Simulation summary

Crystal & Space group & Case & Theory & Result \\
\hline
Ba2AgTaO6 & Fm-3m & at 600 K & r2SCAN & cutoff frequency for 50% of the phonon heat transport in 100 nm grains 75 cm-1; cutoff frequency for 90% of the phonon heat transport in 100 nm grains 270 cm-1 \\
Sr$_3$NiPtO$_6$ & No. 167 & temp. 300 K & r2SCAN+U & cutoff frequency for 50% of the phonon heat transport in 100 nm grains 71 cm-1; cutoff frequency for 90% of the phonon heat transport in 100 nm grains 218 cm-1 \\
LiNd$_2$HO$_3$ & No. 71 & temp. 300 K & r2SCAN & cutoff frequency for 50% of the phonon heat transport in 100 nm grains 108 cm-1; cutoff frequency for 90% of the phonon heat transport in 100 nm grains 466 cm-1 \\
Y$_2$ZnS$_4$ & No. 227 & temp. 300 K & r2SCAN & cutoff frequency for 50% of the phonon heat transport in 100 nm grains 59 cm-1; cutoff frequency for 90% of the phonon heat transport in 100 nm grains 140 cm-1 \\
BaSrNI & No. 166 & temp. 300 K & r2SCAN+rVV10 & cutoff frequency for 50% of the phonon heat transport in 100 nm grains 58 cm-1; cutoff frequency for 90% of the phonon heat transport in 100 nm grains 135 cm-1 \\
α-AlH$_3$ & - & temp. 300 K & r2SCAN & cutoff frequency for 50% of the phonon heat transport in 100 nm grains 196 cm-1; cutoff frequency for 90% of the phonon heat transport in 100 nm grains 300 cm-1 \\
Rb$_2$LiVO$_4$ & No. 36 & temp. 300 K & r2SCAN & cutoff frequency for 50% of the phonon heat transport in 100 nm grains 46 cm-1 \\
IrSbSe$_4$ & No. 12 & temp. 600 K & r2SCAN+rVV10 & cutoff frequency for 50% of the phonon heat transport in 100 nm grains 66 cm-1; cutoff frequency for 90% of the phonon heat transport in 100 nm grains 122 cm-1 \\
MgPSe$_2$S & No. 12 & temp. 600 K & r2SCAN+rVV10 & cutoff frequency for 50% of the phonon heat transport in 100 nm grains 48 cm-1; cutoff frequency for 90% of the phonon heat transport in 100 nm grains 92 cm-1 \\
BaMgO$_2$ & No. 63 & temp. 600 K & r2SCAN & cutoff frequency for 50% of the phonon heat transport in 100 nm grains 113 cm-1; cutoff frequency for 90% of the phonon heat transport in 100 nm grains 419 cm-1 \\
NiZr$_2$S$_4$ & No. 8 & temp. 300 K & r2SCAN & cutoff frequency for 50% of the phonon heat transport in 100 nm grains 71 cm-1; cutoff frequency for 90% of the phonon heat transport in 100 nm grains 130 cm-1 \\
FePt$_2$O$_6$ & No. 162 & temp. 600 K & r2SCAN & cutoff frequency for 50% of the phonon heat transport in 100 nm grains 100 cm-1; cutoff frequency for 90% of the phonon heat transport in 100 nm grains 330 cm-1 \\